First-principles data

Calculations on Sc2NiAs2 [P63/mmc] with r2SCAN yield an interband part of Im ε(ω) at a photon energy of 3 eV of 12 and an interband part of Im ε(ω) at a photon energy of 5 eV of 9.2.
Calculations on La2ScIr4Si3 [P-4m2] with r2SCAN yield an interband part of Im ε(ω) at a photon energy of 0.5 eV of 30, an interband part of Im ε(ω) at a photon energy of 0.75 eV of 29, an interband part of Im ε(ω) at a photon energy of 1 eV of 24, an interband part of Im ε(ω) at a photon energy of 1.25 eV of 20, an interband part of Im ε(ω) at a photon energy of 1.5 eV of 16 and an interband part of Im ε(ω) at a photon energy of 2 eV of 12.
Calculations on AlGa3NiY [Cmcm, no. 63] with r2SCAN yield an interband part of Im ε(ω) at a photon energy of 3 eV of 18 and an interband part of Im ε(ω) at a photon energy of 5 eV of 8.4.
Calculations on GaZnPt2La [I-4m2, no. 119] with r2SCAN yield an interband part of Im ε(ω) at a photon energy of 0.5 eV of 83, an interband part of Im ε(ω) at a photon energy of 0.75 eV of 47, an interband part of Im ε(ω) at a photon energy of 1 eV of 35, an interband part of Im ε(ω) at a photon energy of 1.25 eV of 26, an interband part of Im ε(ω) at a photon energy of 1.5 eV of 15 and an interband part of Im ε(ω) at a photon energy of 2 eV of 8.1.